Calculated properties

At the DFT-r2SCAN level, Li2Ba (I4/mcm, tetragonal) shows a unit cell volume of 877.2 Å³ and a number of atoms in the cell of 24.
At the DFT (LDA) level, HgGePAs (Cc, monoclinic) shows a unit cell volume of 376.0 Å³ and a number of formula units Z of 4.
According to PET-OMat-S (machine-learned potential), Hf2ZrTa3Fe6 (Cmmm, orthorhombic) has a unit cell volume (Z = 2) of 360.2 Å³.
According to r²SCAN+rVV10, CsRb2P (Fm-3m, cubic) has a unit cell volume (16 atoms) of 574.4 Å³.
At the DFT-r2SCAN level, Y3Rh5B2 (P4/mbm) shows a unit cell volume (20 atoms) of 311.4 Å³ and a volume per atom of 15.57 Å³.
At the GAM level, RuAuSn4 (P4/mmm, tetragonal) shows a unit cell volume (6 atoms) of 146.5 Å³.
According to DFT-HSE06, NbMo4Pt2Rh (P-4m2, tetragonal) has a unit cell volume of 124.0 Å³ and a number of formula units Z of 1.
At the DFT-PBE level, Al3Sb2As (P3m1) shows a unit cell volume of 167.8 Å³ and a number of atoms in the cell of 6.
At the DFT-PBEsol level, CsKNa2Cd4P4 (I4mm, tetragonal) shows a unit cell volume of 612.1 Å³ and a number of formula units Z of 2.
According to DFT-PBEsol, B2 PdCu (Pm-3m, cubic) has a unit cell volume (Z = 1) of 25.99 Å³ and a volume per atom of 13.00 Å³.
According to DFT-PBEsol, Sr2CaWO6 (Pmmn) has a unit cell volume (Z = 2) of 285.3 Å³.
At the r²SCAN+U+rVV10 level, zinc-blende CoO (F-43m, cubic) shows a unit cell volume (Z = 4) of 93.92 Å³ and a volume per atom of 11.74 Å³.
According to DFT-r2SCAN, Ti5Fe3 (Cmmm, orthorhombic) has a unit cell volume of 217.8 Å³ and a number of atoms in the cell of 16.
According to HISS, EuMgBi2 (I4/mmm, tetragonal) has a unit cell volume (Z = 4) of 499.2 Å³ and a volume per atom of 31.20 Å³.
At the DFT-r2SCAN level, MnCo7 (Fm-3m, cubic) (remark: doubtful) shows a unit cell volume (Z = 4) of 357.8 Å³ and a volume per atom of 11.18 Å³.
According to DFT-r2SCAN, Pb2FeNbO6 (Fm-3m, cubic) (remark: not the ground state) has a unit cell volume of 511.6 Å³ and a number of formula units Z of 4.
At the DFT-r2SCAN level, CdZrF6 (R-3) shows a unit cell volume (hexagonal axes) of 408.3 Å³ and a number of formula units Z of 3.
At the DFT-r2SCAN level, Zr3Zn5 (Cmcm, orthorhombic) shows a unit cell volume of 557.1 Å³ and a number of formula units Z of 4.
At the DFT-r2SCAN level, Fe2PtNi4 (Imm2, orthorhombic) shows a unit cell volume of 164.5 Å³, a number of atoms in the cell of 14 and a volume per atom of 11.75 Å³.
At the DFT-r2SCAN level, PdZrS2 (P3m1) shows a unit cell volume of 77.96 Å³, a number of atoms in the cell of 4 and a volume per atom of 19.49 Å³.
According to DFT-PBEsol, Al3N2As (P3m1) has a unit cell volume of 82.32 Å³ and a number of atoms in the cell of 6.
According to DFT-r2SCAN, ZnCuHf2O6 (R3, rhombohedral) (remark: doubtful) has a unit cell volume (hexagonal axes, Z = 3) of 342.2 Å³.
According to DFT-PBE, TiHfSi2 (Pmmm) has a unit cell volume of 64.37 Å³, a number of formula units Z of 1 and a volume per atom of 16.09 Å³.
At the PBE+D3(BJ) level, In3AlGa2P3As3 (P31m) shows a unit cell volume of 289.7 Å³ and a number of atoms in the cell of 12.